At the AFQMC on cohesion (with the RPA's size correction) level, SbSiTe3 (R-3, #148) shows an AFQMC cohesive energy of 3.07 eV atom⁻¹ and a fraction of the cohesive energy due to electron correlation of 68 %.

According to AFQMC on cohesion (with the RPA's size correction), RbKS (F-43m, #216) has an AFQMC cohesive energy of 2.791 eV atom⁻¹ and a fraction of the cohesive energy due to electron correlation of 37 %.

At the AFQMC on cohesion (with the RPA's size correction) level, YSc(BO<sub>3</sub>)<sub>2</sub> (R-3, #148) shows an AFQMC cohesive energy of 7.06 eV atom⁻¹ and a fraction of the cohesive energy due to electron correlation of 27 %.

According to AFQMC on cohesion (with the RPA's size correction), ZrSnO<sub>4</sub> (Cmmm, #65) has an AFQMC cohesive energy of 6.261 eV atom⁻¹ and a fraction of the cohesive energy due to electron correlation of 37 %.